Calculated properties

CaCu<sub>4</sub>Si<sub>2</sub> (space group #140) | r2SCAN | optical dielectric constant (real part, 633 nm) 1.6 | dielectric loss factor ε″ at 633 nm wavelength 11